Computed values

formula & symmetry & case & functional & ω at 50% κph accumulation (100 nm grains) [1/cm] & ω at 90% κph accumulation (100 nm grains) [1/cm] \\
\hline
FeZn2SbO6 & R3 & absolute temperature 300 K & r2SCAN+U & 83 & 235 \\
Bi2Co2NbSc & Pmn2_1 & absolute temperature 600 K & DFT-r2SCAN & 67 & 108 \\
ZnSmPO & R-3m & absolute temperature 600 K & DFT-r2SCAN & 73 & 139 \\
Ba2MnS3 & Pnma & at 300 K & r2SCAN+rVV10 & 50 & 119 \\
W2Bi2O9 & Pbcn & absolute temperature 600 K & DFT-r2SCAN & 104 & 744 \\
MnCoSeO6 & C2/c & absolute temperature 600 K & r2SCAN+U & 123 & 279 \\
Bi4Au3Y3 & I-43d & absolute temperature 600 K & r2SCAN+rVV10 & 26 & 59 \\
groatite (NaCaMn2H2P3O12) & - & absolute temperature 600 K & r2SCAN+U & 63 & 249 \\
SnBeAg2S4 & I-4 & absolute temperature 300 K & DFT-r2SCAN & 37 & 108 \\
RuFeO4 & I4_1md & absolute temperature 300 K & r2SCAN+U & 116 & 231 \\
YRbTe2 & P6_3/mmc & absolute temperature 300 K & r2SCAN+rVV10 & 56 & 132 \\
BeLa3SbS7 & P6_3 & absolute temperature 300 K & DFT-r2SCAN & 37 & 110 \\
Sr2GaSiP & P21/m & at 600 K & r2SCAN+rVV10 & 59 & 121 \\
FeSbS & P2_1/c & absolute temperature 600 K & DFT-r2SCAN & 86 & 172 \\